Simulation summary

According to r²SCAN, Y3NS3 (Pnma) has a constant-volume specific heat capacity at 298 K of 0.410 J g⁻¹ K⁻¹.
According to r²SCAN, PtZnSr3O6 (R-3c) has a constant-volume specific heat capacity at 298 K of 0.368 J g⁻¹ K⁻¹.
At the r²SCAN level, aluminium sulfide (Cc) shows a constant-volume specific heat capacity at 298 K of 0.693 J g⁻¹ K⁻¹.
At the r2SCAN+U level, CoZnTeO6 (P-31c) shows a constant-volume specific heat capacity at 298 K of 0.465 J g⁻¹ K⁻¹.
According to r2SCAN+rVV10, ScY2Na3Se6 (C2/m) has a constant-volume specific heat capacity at 298 K of 0.374 J g⁻¹ K⁻¹.
According to r2SCAN+rVV10, LiFrPo (P4/nmm) has a constant-volume specific heat capacity at 298 K of 0.164 J g⁻¹ K⁻¹.
At the r²SCAN level, InZnAgF6 (P-31c) shows a constant-volume specific heat capacity at 298 K of 0.489 J g⁻¹ K⁻¹.
According to r²SCAN, AlGaCu2S4 (I-4) has a constant-volume specific heat capacity at 298 K of 0.499 J g⁻¹ K⁻¹.
According to r2SCAN+rVV10, RhSbS4 (C2/m) has a constant-volume specific heat capacity at 298 K of 0.375 J g⁻¹ K⁻¹.
At the r2SCAN+rVV10 level, PaNaRb2Te4 (P2/m) shows a constant-volume specific heat capacity at 298 K of 0.209 J g⁻¹ K⁻¹.
At the r²SCAN level, silver thioantimonite (P21/c) shows a constant-volume specific heat capacity at 298 K of 0.304 J g⁻¹ K⁻¹.
At the r²SCAN level, alpha-magnesium pyrovanadate shows a constant-volume specific heat capacity at 298 K of 0.743 J g⁻¹ K⁻¹.
According to r2SCAN+U, MnPO4 (C2/c) has a constant-volume specific heat capacity at 298 K of 0.642 J g⁻¹ K⁻¹.
According to r2SCAN+rVV10, tin monosulfide (P-1) has a constant-volume specific heat capacity at 298 K of 0.314 J g⁻¹ K⁻¹.
According to r²SCAN, aluminum iodate (P63) has a constant-volume specific heat capacity at 298 K of 0.435 J g⁻¹ K⁻¹.
According to r2SCAN+U, SrMn3(P2O7)2 (P21/c) has a constant-volume specific heat capacity at 298 K of 0.612 J g⁻¹ K⁻¹.
According to r²SCAN, La2Cu2O2TeS (P4mm) has a constant-volume specific heat capacity at 298 K of 0.306 J g⁻¹ K⁻¹.
According to r²SCAN, Ca(HSeO3)2·H2O (P-1) has a constant-volume specific heat capacity at 298 K of 0.675 J g⁻¹ K⁻¹.
According to r²SCAN, zinc aluminate spinel (Fd-3m) has a constant-volume specific heat capacity at 298 K of 0.642 J g⁻¹ K⁻¹.
At the r2SCAN+rVV10 level, Ca6N2Te3 (R-3c) shows a constant-volume specific heat capacity at 298 K of 0.384 J g⁻¹ K⁻¹.
According to r²SCAN, Li2TaNbO4 (P-6m2) has a constant-volume specific heat capacity at 298 K of 0.424 J g⁻¹ K⁻¹.
At the r2SCAN+rVV10 level, AlInSrTe4 (P4/nbm) shows a constant-volume specific heat capacity at 298 K of 0.226 J g⁻¹ K⁻¹.
At the r2SCAN+rVV10 level, HgYCsSe3 (Cmcm) shows a constant-volume specific heat capacity at 298 K of 0.221 J g⁻¹ K⁻¹.
According to r²SCAN, YO(OH) (P21/m) has a constant-volume specific heat capacity at 298 K of 0.578 J g⁻¹ K⁻¹.